Computed values

Within r2SCAN+rVV10 with HSE06 band edges, C2/m AlNbO4(001) on F-43m CdS(100) is found to have an Ev(AlNbO₄) - Ev(CdS) of -3.05 eV and an Ec(AlNbO₄) - Ec(CdS) of -0.05 eV.

R-3m TlSbTe2(10-14) on F-43m GaSb(110) was studied in r2SCAN+rVV10 with HSE06 band edges, where its Ev(TlSbTe₂) - Ev(GaSb) equals -0.05 eV.

P63/mmc SrIn2P2(0001) on P2/c InNbO4(010) was studied in r2SCAN+rVV10 with HSE06 band edges, where its Ev(SrIn₂P₂) - Ev(InNbO₄) equals 3.57 eV and its Ec(SrIn₂P₂) - Ec(InNbO₄) equals -0.30 eV.

Within r2SCAN+rVV10 with HSE06 band edges, the Ar(100) [Fm3̄m]/LiCl(100) [Fm3̄m] interface is found to have an Ev(Ar) - Ev(LiCl) of -3.09 eV and an Ec(Ar) - Ec(LiCl) of -0.570 eV.

the KCl(110) [Fm3̄m]/KDyS₂(101̄4) [R3̄m] interface was studied in r2SCAN+rVV10 with HSE06 band edges (remark: 4f levels left out), where its Ev(KCl) - Ev(KDyS₂) equals -2.16 eV and its Ec(KCl) - Ec(KDyS₂) equals 1.27 eV.

Within HSE06, the CdSe(110) [F4̄3m]/AlInAs₂(112) [P4̄m2] [zincblende (110)] interface, coincidence cell 2 (remark: not checked against measurements) is found to have an Ev(CdSe) - Ev(AlInAs₂) of -0.83 eV and an Ec(CdSe) - Ec(AlInAs₂) of -0.86 eV.

the Bi₂TeO₅(100) [Aem2]/MoS₂(0001) [R3m] interface was studied in r2SCAN+rVV10 with HSE06 band edges, where its Ev(Bi₂TeO₅) - Ev(MoS₂) equals -0.47 eV and its Ec(Bi₂TeO₅) - Ec(MoS₂) equals 1.20 eV.

the Ba₄As₂O(001) [I4/mmm]/Sr₂B₂O₅(001) [P2₁/c] interface was studied in r2SCAN+rVV10 with HSE06 band edges, where its Ev(Ba₄As₂O) - Ev(Sr₂B₂O₅) equals 3.28 eV and its Ec(Ba₄As₂O) - Ec(Sr₂B₂O₅) equals -1.76 eV.

the CuAlS₂(101) [I4̄2d]/BaMg₂Bi₂(101̄1) [P3̄m1] interface was studied in r2SCAN+rVV10 with HSE06 band edges, where its Ev(CuAlS₂) - Ev(BaMg₂Bi₂) equals -2.02 eV and its Ec(CuAlS₂) - Ec(BaMg₂Bi₂) equals 0.547 eV.

Within r2SCAN+rVV10 with HSE06 band edges, the Si(111) [Fd3̄m]/RhF₃(0001) [R3̄c] interface is found to have an Ev(Si) - Ev(RhF₃) of 1.98 eV and an Ec(Si) - Ec(RhF₃) of -0.107 eV.

Within r2SCAN+rVV10 with HSE06 band edges, the CdCN₂(011̄2) [R3̄m]/MgSe(100) [Fm3̄m] interface is found to have an Ev(CdCN₂) - Ev(MgSe) of -0.829 eV and an Ec(CdCN₂) - Ec(MgSe) of 0.232 eV.

the LaCuOSe(102) [P4/nmm]/PdS₂(001) [Pbca] interface was studied in r2SCAN+rVV10 with HSE06 band edges, where its Ev(LaCuOSe) - Ev(PdS₂) equals 0.08 eV and its Ec(LaCuOSe) - Ec(PdS₂) equals 1.80 eV.

Within r2SCAN+rVV10, the SiGe(110) [F4̄3m]/GaP(110) [F4̄3m] interface (remark: not checked against measurements) is found to have an Ev(SiGe) - Ev(GaP) of 0.83 eV.

Within r2SCAN+rVV10 with HSE06 band edges, the AgAlTe₂(110) [I4̄2d]/ZrSiO₄(110) [I4₁/amd] interface is found to have an Ev(AgAlTe₂) - Ev(ZrSiO₄) of 4.04 eV and an Ec(AgAlTe₂) - Ec(ZrSiO₄) of -0.48 eV.

I-42d CuInSe2(110) on P-4m2 Ga2AsP(112) [zincblende (110)], fit 2 was studied in HSE06 (remark: not checked against measurements), where its Ev(CuInSe₂) - Ev(Ga₂AsP) equals -0.02 eV and its Ec(CuInSe₂) - Ec(Ga₂AsP) equals -1.05 eV.

Within HSE06, the BP(110) [F4̄3m]/SiC(110) [F4̄3m] interface is found to have an Ev(BP) - Ev(SiC) of 1.56 eV.

the InS(100) [Pnnm]/TiO₂(101) [I4₁/amd] interface was studied in r2SCAN+rVV10 with HSE06 band edges, where its Ev(InS) - Ev(TiO₂) equals 0.10 eV and its Ec(InS) - Ec(TiO₂) equals -1.61 eV.

F-43m AlSb(110) on I-42d ZnSnSb2(110) was studied in HSE06 (remark: not checked against measurements), where its Ev(AlSb) - Ev(ZnSnSb₂) equals -0.53 eV and its Ec(AlSb) - Ec(ZnSnSb₂) equals 0.66 eV.

Within r2SCAN+rVV10 with HSE06 band edges, the TiO₂(112) [I4₁/amd]/AlAs(110) [F4̄3m] interface is found to have an Ev(TiO₂) - Ev(AlAs) of -3.13 eV and an Ec(TiO₂) - Ec(AlAs) of -1.52 eV.

Within r2SCAN+rVV10 with HSE06 band edges, the BiOI(001) [P4/nmm]/BaSnO₃(100) [Pm3̄m] interface, coincidence cell 3 is found to have an Ev(BiOI) - Ev(BaSnO₃) of -0.338 eV and an Ec(BiOI) - Ec(BaSnO₃) of -0.911 eV.

the LiF(100) [Fm3̄m]/LaOF(001) [P4/nmm] interface was studied in r2SCAN+rVV10 with HSE06 band edges, where its Ev(LiF) - Ev(LaOF) equals -2.73 eV and its Ec(LiF) - Ec(LaOF) equals 2.72 eV.

Within r2SCAN+rVV10 with HSE06 band edges, the BaS₃(001) [P4̄2₁m]/Sc₂O₃(100) [Ia3̄] interface is found to have an Ev(BaS₃) - Ev(Sc₂O₃) of 1.86 eV and an Ec(BaS₃) - Ec(Sc₂O₃) of -1.37 eV.

I4/mmm Ca4Bi2O(001) on F-43m GaN(110) was studied in r2SCAN+rVV10 with HSE06 band edges, where its Ev(Ca₄Bi₂O) - Ev(GaN) equals 2.69 eV and its Ec(Ca₄Bi₂O) - Ec(GaN) equals 0.607 eV.

I-42m Cu2ZnGeS4(001) on Pnma CaTiO3(010) was studied in r2SCAN+rVV10 with HSE06 band edges, where its Ev(Cu₂ZnGeS₄) - Ev(CaTiO₃) equals 2.07 eV and its Ec(Cu₂ZnGeS₄) - Ec(CaTiO₃) equals -0.20 eV.

Within r2SCAN+rVV10 with HSE06 band edges, the KCl(100) [Fm3̄m]/AgAlTe₂(110) [I4̄2d] interface is found to have an Ev(KCl) - Ev(AgAlTe₂) of -2.70 eV and an Ec(KCl) - Ec(AgAlTe₂) of 1.93 eV.

Within r2SCAN+rVV10 with HSE06 band edges, F-43m NdPdBi(110) on F-43m ZnSe(110) (remark: 4f levels left out) is found to have an Ev(NdPdBi) - Ev(ZnSe) of 1.69 eV and an Ec(NdPdBi) - Ec(ZnSe) of -0.437 eV.

Within r2SCAN+rVV10 with HSE06 band edges, the GaAs(100) [F4̄3m]/PbTiO₃(100) [Pm3̄m] interface, coincidence cell 2 is found to have an Ev(GaAs) - Ev(PbTiO₃) of 1.98 eV and an Ec(GaAs) - Ec(PbTiO₃) of 0.581 eV.

Within r2SCAN+rVV10 with HSE06 band edges, the Cu₃NbSe₄(110) [P4̄3m]/Mg₂GeO₄(110) [Fd3̄m] interface is found to have an Ev(Cu₃NbSe₄) - Ev(Mg₂GeO₄) of 2.65 eV and an Ec(Cu₃NbSe₄) - Ec(Mg₂GeO₄) of -0.45 eV.

Within r2SCAN+rVV10 with HSE06 band edges, the ZnPtF₆(011̄2) [R3̄]/CaGe₂O₅(101̄) [P1̄] interface is found to have an Ev(ZnPtF₆) - Ev(CaGe₂O₅) of -1.27 eV and an Ec(ZnPtF₆) - Ec(CaGe₂O₅) of -1.67 eV.

the SrO(100) [Fm3̄m]/GeSe(001) [Pnma] interface was studied in r2SCAN+rVV10 with HSE06 band edges, where its Ev(SrO) - Ev(GeSe) equals -2.44 eV and its Ec(SrO) - Ec(GeSe) equals 1.00 eV.

Within r2SCAN+rVV10 with HSE06 band edges, R-3 ZnGeO3(0001) on P63/mmc WSe2(0001) is found to have an Ev(ZnGeO₃) - Ev(WSe₂) of -2.29 eV and an Ec(ZnGeO₃) - Ec(WSe₂) of 0.754 eV.

Within r2SCAN+rVV10 with HSE06 band edges, the Cu₃NbSe₄(110) [P4̄3m]/CdSiAs₂(110) [I4̄2d] interface is found to have an Ev(Cu₃NbSe₄) - Ev(CdSiAs₂) of -0.24 eV and an Ec(Cu₃NbSe₄) - Ec(CdSiAs₂) of 0.46 eV.